First-principles data

With r2SCAN+rVV10, we obtain for Cs2Zn3TeS3 in C2/m a total spin moment of 0.00 μB/formula unit.
With DFT-PBE, we obtain for iron(II) bromide in No. 164 (remark: in its own antiferromagnetic order) a total spin moment of 0.00 μB/formula unit.
Calculations on Al<sub>2</sub>Nb<sub>3</sub>C in No. 213 with DFT (r2SCAN) yield a total spin moment of 0.00 μB/formula unit.
Calculations on rock salt zirconium nitride in No. 225 with DFT-PBEsol yield a total spin moment of 0.00 μB/formula unit.
Calculations on Pu<sub>3</sub>AgK<sub>4</sub>O<sub>12</sub> in No. 229 with DFT (r2SCAN) yield a total spin moment of 0.00 μB/formula unit.
With hybrid DFT (HSE06), we obtain for SnZnMn in No. 129 (remark: not the ground state) a total spin moment of 3.91 μB/formula unit.
With DFT-PBEsol, we obtain for Mn<sub>2</sub>Ge in No. 194 (remark: other calculations of this phase find no net moment) a total spin moment of 4.04 μB/formula unit.
With DFT-PBEsol, we obtain for PbVTiC in No. 164 a total spin moment of 0.00 μB/formula unit.
With r2SCAN+rVV10, we obtain for Ac<sub>2</sub>O<sub>2</sub>Te in No. 38 a total spin moment of 0.00 μB/formula unit.
With DFT (r2SCAN), we obtain for Au<sub>3</sub>Cr in No. 139 a total spin moment of 0.00 μB/formula unit.
With DFT-PBEsol, we obtain for GaSc<sub>3</sub>N in No. 221 a total spin moment of 0.00 μB/formula unit.
With DFT (r2SCAN), we obtain for Rh<sub>3</sub>Y<sub>2</sub>Si<sub>5</sub> in No. 72 a total spin moment of 0.00 μB/formula unit.
Calculations on Al<sub>3</sub>MnSc<sub>2</sub> in No. 166 with DFT (r2SCAN) (remark: the magnetic order is undecided) yield a total spin moment of 0.00 μB/formula unit.
Calculations on IrCo<sub>6</sub> in No. 164 with DFT-PBE yield a total spin moment of 9.76 μB/formula unit.
Calculations on BeAcSi in No. 194 with DFT (r2SCAN) yield a total spin moment of 0.61 μB/formula unit.
With DFT (r2SCAN), we obtain for MnPd4Au4 in I4/mmm a total spin moment of 4.6 μB/formula unit.
Calculations on SmLiS<sub>2</sub> in No. 166 with DFT (r2SCAN) (remark: 4f moments left out) yield a total spin moment of 0.00 μB/formula unit.
Calculations on MoTeSe<sub>2</sub> in No. 187 with r2SCAN+rVV10 yield a total spin moment of 0.00 μB/formula unit.
Calculations on YMnO3 in P63cm with PBE+U yield a total spin moment of 4.0 μB/formula unit.
Calculations on AuKBr<sub>2</sub> in No. 205 with DFT (r2SCAN) yield a total spin moment of 0.00 μB/formula unit.
Calculations on Fe3MoAl2 in P3m1 with DFT (r2SCAN) (remark: another spin order may be lower) yield a total spin moment of 6.78 μB/formula unit.
Calculations on K<sub>5</sub>Cs<sub>5</sub>Te<sub>2</sub>Se<sub>3</sub> in No. 119 with DFT-PBE yield a total spin moment of 0.00 μB/formula unit.
Calculations on CdGdCsSe<sub>3</sub> in No. 63 with revPBE+D3 (remark: in its own antiferromagnetic order) yield a total spin moment of 0.00 μB/formula unit.
Calculations on gadolinium pyrogermanate in No. 12 with DFT-PBEsol (remark: other calculations of this phase find no net moment) yield a total spin moment of 14.00 μB/formula unit.
Calculations on Na3BiNi2O6 in C2/m with r2SCAN+U yield a total spin moment of 0.00 μB/formula unit.
With r2SCAN+U, we obtain for V<sub>2</sub>PdNiO<sub>8</sub> in No. 164 a total spin moment of 2.00 μB/formula unit.
With r2SCAN+rVV10, we obtain for rubidium tetrachlorocuprate in No. 139 (remark: the magnetic order is undecided) a total spin moment of 0.00 μB/formula unit.
Calculations on VRb<sub>2</sub>I<sub>4</sub>Br<sub>2</sub> in No. 12 with r2SCAN+U+rVV10 yield a total spin moment of 1.00 μB/formula unit.
With r2SCAN+U, we obtain for Ba16Mn7TiO32 in C2/m (remark: the magnetic order is undecided) a total spin moment of 3.00 μB/formula unit.
Calculations on Ta<sub>2</sub>HfSe<sub>6</sub> in No. 12 with r2SCAN+rVV10 yield a total spin moment of 0.00 μB/formula unit.
Calculations on In<sub>2</sub>Ni<sub>2</sub>La in No. 12 with DFT (r2SCAN) yield a total spin moment of 0.00 μB/formula unit.
Calculations on Fr2LiMn3F12 in R-3 with r2SCAN+U yield a total spin moment of 12.00 μB/formula unit.